First-principles data

Crystal, Symmetry, Method, "Computed band gap of the junction's crystal, with spin-orbit coupling [eV]"
GeSiSe₃, C2/m, "HSE06 with spin-orbit coupling, on the junction's k-mesh", 1.54